{"formula": "SnNi3Ca2", "sg": "R-3m, no. 166", "xc": "GGA-PBEsol", "remark": "without LO-TO splitting", "ω_max(Γ) [cm-1]": 253}
{"formula": "SnCu4Au", "sg": "F-43m, no. 216", "xc": "HSE", "remark": "without LO-TO splitting", "ω_max(Γ) [cm-1]": 296}